Calculated properties

At the r2SCAN meta-GGA level, InAu3Ag3 (Ama2, No. 40) shows a cell volume (28 atoms) of 506.0 Å³ and a volume per atom of 18.07 Å³.
According to SevenNet-0 (machine-learned potential), ZnAgHf (P4/nmm, No. 129) (remark: doubtful: it relaxed to a cell whose proportions differ from the given one's by over 8%) has a cell volume of 109.6 Å³, a number of atoms in the cell of 6 and a volume per atom of 18.27 Å³.